DFT results

Q: What does r2SCAN give for Al16 Pd9 Sr2 (space group Immm, #71)?
A: The bulk modulus is 110 GPa.

Task: estimate the HSE06 result for Al2 Ca1 Mg1 (space group Fm-3m, #225).
Answer: theoretical band gap 0.00 eV

Task: estimate the r2SCAN+rVV10 result for monolayer ZrSe3/In (101) (remark: the sheet didn't stay whole).
Answer: unrelaxed work of separation 1.020 J/m², spacing 2.93 Å, work function of the contact 3.938 eV and change of vacuum level on adding the sheet 1.016 eV

Task: estimate the r2SCAN with spin–orbit coupling result for hole transport in gallium nitride.
Answer: Seebeck coefficient at 600 K (doping 1e+18 per cm³) 714 μV/K, Seebeck coefficient at 600 K (doping 1e+19 per cm³) 516 μV/K, Seebeck coefficient at 600 K (doping 1e+20 per cm³) 320 μV/K and Seebeck coefficient at 600 K (doping 1e+21 per cm³) 141 μV/K

Q: What does r2SCAN give for Al3 Nb2 Rh1 (space group P63/mmc, #194)?
A: The elastic constant (C11) is 304 GPa, the elastic constant (C12) is 89.5 GPa, the elastic constant (C13) is 125 GPa, the elastic constant (C33) is 295 GPa and the elastic constant (C44) is 107 GPa.

Q: What does r2SCAN+rVV10 shifted to the HSE06 gap give for Po3 Rb3 Se1 Ta1 (space group R3m, #160)?
A: The theoretical onset above band gap is 0.03 eV, the onset of direct absorption at 10 per μm is 2.29 eV, the direct absorption at 589 nm is 3.8 per μm and the efficiency of an ideal solar cell 0.5 μm thick by direct absorption is 25.6 %.

Task: estimate the r2SCAN+rVV10 with HSE06 band edges result for S on O's site in C2H10As2N2O4 (space group C2/c) (site 8f at 0.2 0.1 0.2, in equilibrium with the phases into which the crystal would decompose) (remark: further charges may be stable).
Answer: formation energy with Fermi level in mid gap 0.34 eV

Task: estimate the r2SCAN result for Ag4 Au5 Ga1 (space group P-1, #2).
Answer: bulk modulus 124 GPa

Q: What does r2SCAN give for CsCl-type LiHg(100) surface (half a layer of Li termination above Hg)?
A: The tensile surface stress averaged over directions is 0.3 N/m.

Task: estimate the r2SCAN+rVV10 with HSE06 band edges result for Cu2GeSe3 (010) with a CuAlSe2 (110) overlayer.
Answer: valence offset (film less substrate) -0.833 eV and conduction offset (film less substrate) 0.994 eV

Task: estimate the r2SCAN result for Cu1 Ge3 La2 Pt4 (space group P-4m2, #115).
Answer: resistivity times mean free path along worst axis 45.6 ×10⁻¹⁶ Ω m²

Q: What does r2SCAN shifted to the HSE06 gap give for Ba(AsF3)(AsF6)2 (space group P212121)?
A: The refractive index at 589 nm (along a) is 1.44, the refractive index at 589 nm (along b) is 1.44 and the refractive index at 589 nm (along c) is 1.43.

Task: estimate the HSE06, on the structure from r2SCAN+U, of the electrons alone, at long wavelengths result for Co1 O8 Sn1 Ta2 (space group Immm, #71).
Answer: refractive index 2.115 and birefringence 0.246

Q: What does PBEsol+DMFT at 600 K with a fixed double counting give for Cr3 Ga1 Ge2 Ti3 (space group Pnma, #62)?
A: The magnetic ions' share of the states at the poorer edge of the gap by DMFT, taken as 0 if there is no gap or a wide band sets it is 0.00 %.

Q: What does r2SCAN give for Pd8 Sb2 Ti1 (space group Immm, #71)?
A: The electrons per atom (filled shells, Ti 3d) is 2.6, the band centre from the Fermi level (filled shells, Ti 3d) is -2.70 eV, the electrons per atom (filled shells, Pd 4d) is 9.3, the band centre from the Fermi level (filled shells, Pd 4d) is -3.37 eV, the electrons per atom (filled shells, Sb 5s) is 1.6 and the band centre from the Fermi level (filled shells, Sb 5s) is -10.44 eV.

Task: estimate the r2SCAN+rVV10 result for As2 Hg1 K4 (space group R-3m, #166) (300 K).
Answer: frequency below which heat is carried in 100 nm grains (50%) 31 cm-1 and frequency below which heat is carried in 100 nm grains (90%) 90 cm-1